Simulation summary

When L12 AuCu3 is calculated with EAM (force field), the conventional cell volume is 52.74 Å³, the number of formula units Z is 1 and the volume per atom is 13.18 Å³.
When Ag2PdH2 (I4/mmm) is calculated with PBEsol, the conventional cell volume (10 atoms) is 109.3 Å³ and the volume per atom is 10.93 Å³.
When Sr2DyMoO6 (P21/c) is calculated with r2SCAN+rVV10, the conventional cell volume is 275.0 Å³, the number of formula units Z is 2 and the volume per atom is 13.75 Å³.
When MgHfPt2 (Fm-3m) is calculated with HSE06, the conventional cell volume (Z = 4) is 269.9 Å³ and the volume per atom is 16.87 Å³.